Simulation summary

Task: estimate the DFT (r2SCAN) result for HfZr2Ni9 [No. 123].
Answer: ωp 2.26 eV, root mean square (RMS) electron velocity on the Fermi surface 3.25 ×10⁵ m/s, product of resistivity and mean free path 52.5 ×10⁻¹⁶ Ω m², lowest plasma frequency ωp 2.26 eV, highest plasma frequency ωp in any direction 2.27 eV and ρλ product along the best axis 49.4 ×10⁻¹⁶ Ω m²

Task: estimate the DFT (r2SCAN) result for La2CuN [No. 63].
Answer: ωp 3.56 eV, root mean square (RMS) electron velocity on the Fermi surface 4.71 ×10⁵ m/s, product of resistivity and mean free path 18.8 ×10⁻¹⁶ Ω m², lowest plasma frequency ωp 1.78 eV, highest plasma frequency ωp in any direction 4.88 eV and ρλ product along the best axis 10.1 ×10⁻¹⁶ Ω m²

Task: estimate the DFT (r2SCAN) result for ScRhZnGa [No. 216].
Answer: ωp 5.06 eV, root mean square (RMS) electron velocity on the Fermi surface 6.70 ×10⁵ m/s and product of resistivity and mean free path 12.9 ×10⁻¹⁶ Ω m²

Q: What does DFT (r2SCAN) give for BaAg4In4 [No. 137]?
A: The ωp is 4.48 eV, the root mean square (RMS) electron velocity on the Fermi surface is 6.69 ×10⁵ m/s, the product of resistivity and mean free path is 17.7 ×10⁻¹⁶ Ω m², the lowest plasma frequency ωp is 3.79 eV, the highest plasma frequency ωp in any direction is 4.78 eV and the ρλ product along the best axis is 15.8 ×10⁻¹⁶ Ω m².